Simulation summary

WTaN (space group P31m, no. 157), neutral N vacancy defect (Vac_N) (site 2 of 2), supercell size: 27 atoms; MS-PBEl; electronic density of states near the Fermi level (within about 0.4 eV): 0.516 states/eV per atom